cubic Sr₄P₃ (I-43d, cubic) by DFT-PBE => unit-cell volume 802.4 Å³, number of formula units Z 4, volume per atom 28.66 Å³
monoclinic YCdIn₂ (C2/m, monoclinic) by MACE-MPA-0 (machine-learned potential) => unit-cell volume (Z = 2) 197.4 Å³
Ir21AlCd2 (Immm) by DFT-r2SCAN => unit-cell volume 694.9 Å³, number of atoms in the cell 48
orthorhombic Ba₃Pd₂S (Cmmm, orthorhombic) by DFT-PBEsol => unit-cell volume (12 atoms) 367.9 Å³
tetragonal LaPbO₂Br (I4mm, tetragonal) by MACE-MPA-0 (machine-learned potential) => unit-cell volume 226.4 Å³, number of formula units Z 2
Ti2ON2 (P1) by r²SCAN+rVV10 => unit-cell volume 416.4 Å³, number of formula units Z 8, volume per atom 10.41 Å³
triclinic Tl₂HgTcCl₈ (P-1, triclinic) by r²SCAN+rVV10 => unit-cell volume (12 atoms) 339.7 Å³
phenacite-type trigermanium tetranitride by DFT (LDA) => unit-cell volume (14 atoms) 166.5 Å³
Al2AsSb (I-42d) by MACE-MPA-0 (machine-learned potential) => unit-cell volume (16 atoms) 420.4 Å³
Cu2PSe4F (C2) by r²SCAN+rVV10 => unit-cell volume (Z = 4) 743.7 Å³, volume per atom 23.24 Å³
TlAs3O8 (P-3) by HSEsol => unit-cell volume (12 atoms) 174.0 Å³
tetragonal Hg₅SSe₄ (I-4m2, tetragonal) by DFT-PBEsol => unit-cell volume (20 atoms) 562.6 Å³, volume per atom 28.13 Å³
rhombohedral Na₂RuBr₆ (R-3, rhombohedral) by optPBE-vdW => unit-cell volume (hexagonal axes) 776.2 Å³, number of atoms in the cell 27
trigonal Fe₅Si (P-3m1, trigonal) by DFT-r2SCAN => unit-cell volume (6 atoms) 68.72 Å³, volume per atom 11.45 Å³
Ga2Al5P7 (Imm2) by DFT-PBEsol => unit-cell volume 570.3 Å³, number of atoms in the cell 28
monoclinic Ru₂Ti₂CN (Pm, monoclinic) by PET-OMat-S (machine-learned potential) => unit-cell volume 70.93 Å³, number of formula units Z 1